Calculated properties

| Compound | Symmetry | Theory | Remark | Result | experiment |
|---|---|---|---|---|---|
| MgCN2 (magnesium cyanamide) | I-4m2 | r2SCAN meta-GGA | - | energy of formation -0.65 eV per atom | MgCN2 (R-3m): formation enthalpy -61 kcal/mol (298 K) |
| TiSiC2 | P3m1 | GGA-PBEsol | doubtful | mean electronic relative permittivity 13.96; long-wavelength refractive index (mean over directions) 3.736 | - |
| cubic perovskite lanthanum scandate | - | GGA-PBE | - | energy of formation -3.32 eV per atom | - |
| K5I4 | C2/m | r²SCAN+rVV10 | - | net moment 0.00 μB per atom | - |